DFT results

Formula  Space group  Theory  Bulk modulus (K) [GPa]  experiment
orthorhombic hafnium(IV) oxide (HfO₂)  Pca2₁, #29  r2SCAN  222  HfO2 (PbCl2 type, Pnma): bulk modulus = 340 GPa